Calculated properties

compound  symmetry  theory  remark  result
TlCu4Ni2Se4  C2/m  r²SCAN  -  conventional cell volume (22 atoms) 406.8 Å³
Mg4Mn4Si3Ge  I4mm  r²SCAN  not the ground state  conventional cell volume 382.6 Å³; number of atoms in the cell 24
WSn4C5  P3m1  PBEsol  -  conventional cell volume 152.4 Å³; number of formula units Z 1
KU2Te6  Immm  SevenNet-l3i5 (machine-learned potential)  -  volume of the unit cell (Z = 2) 618.4 Å³
rhombohedral SnTe  -  r²SCAN  -  unit cell volume (hexagonal axes, 6 atoms) 197.2 Å³
In4GaSn4  P2/m  r²SCAN  -  volume of the conventional unit cell 235.0 Å³; number of formula units Z 1
TiMo2NbC4  Pmm2  LDA  -  volume of the unit cell 81.14 Å³; number of formula units Z 1; volume per atom 10.14 Å³
BaCd2AgSi  I4mm  SOGGA  -  unit-cell volume (Z = 2) 235.3 Å³; volume per atom 23.53 Å³
ZnCd3S4  P-43m  Stillinger-Weber (force field)  -  unit cell volume (8 atoms) 188.3 Å³; volume per atom 23.54 Å³
LiIrB  Fddd  r²SCAN  -  cell volume V (48 atoms) 588.0 Å³; volume per atom 12.25 Å³
Mo2O3  P21/m  r²SCAN  -  cell volume (Z = 2) 107.8 Å³; volume per atom 10.78 Å³
Ru4Ge3Sn  R3  PET-OMat-S (machine-learned potential)  -  unit cell volume (hexagonal axes) 369.5 Å³; number of formula units Z 3
YGaMoO6  P21/c  r²SCAN  -  conventional cell volume (36 atoms) 410.8 Å³
TaWCo6  P-6m2  EAM (force field)  -  volume of the conventional unit cell 97.32 Å³; number of atoms in the cell 8
Ba4RhCu2Zn  P-6m2  r2SCAN+rVV10  -  cell volume V (Z = 1) 284.8 Å³
TiFe7  Im-3m  r²SCAN  -  cell volume V 192.2 Å³; number of atoms in the cell 16
Ga7AlAs7Sb  R3m  PET-MAD-S 1.6+D3(BJ) (machine-learned potential)  -  unit cell volume (hexagonal axes, 48 atoms) 1112 Å³
La4NiO8  Cmmm  r²SCAN  -  volume of the unit cell 357.6 Å³; number of atoms in the cell 26; volume per atom 13.75 Å³
LuVBiO  Pmma  SevenNet-l3i5 (machine-learned potential)  doubtful: it relaxed to a cell whose proportions differ from the given one's by over 8%  cell volume (Z = 2) 165.0 Å³; volume per atom 20.63 Å³
Rb2GeS2  P21/m  r2SCAN+rVV10  -  unit-cell volume 299.7 Å³; number of atoms in the cell 10; volume per atom 29.97 Å³
Mg2AsBr  R-3m  PBE  -  cell volume V (hexagonal axes) 280.0 Å³; number of formula units Z 3
Ca2MnO3  P-3m1  r2SCAN+U  -  cell volume V 76.56 Å³; number of formula units Z 1; volume per atom 12.76 Å³
TlGa3AlP5  R3m  GFN1-xTB (tight binding)  -  volume of the conventional unit cell (hexagonal axes) 715.8 Å³; number of atoms in the cell 30
TaAg2Cu3  P4mm  PBEsol  -  volume of the unit cell (6 atoms) 84.98 Å³; volume per atom 14.16 Å³
RbSbS3  P21  r2SCAN+rVV10  -  cell volume V (10 atoms) 293.3 Å³; volume per atom 29.33 Å³
NdZnAsO  P4/nmm  r²SCAN  -  unit-cell volume 147.4 Å³; number of formula units Z 2
RbSrSbCl6  P312  r2SCAN+rVV10  -  volume of the unit cell (9 atoms) 306.2 Å³
Hf2VCN2  Cm  PBEsol  -  volume of the conventional unit cell (12 atoms) 132.1 Å³; volume per atom 11.00 Å³
Pb2SnTiO6  Pmm2  LDA  -  unit-cell volume 126.7 Å³; number of formula units Z 1
InScO3  R3c  SOGGA  -  volume of the unit cell (hexagonal axes) 364.1 Å³; number of formula units Z 6
Pb3SnTi2O9  Pmm2  PBEsol  -  cell volume V (15 atoms) 194.5 Å³; volume per atom 12.96 Å³
Pa3Te  Pm-3m  PBE  -  cell volume V 96.20 Å³; number of formula units Z 1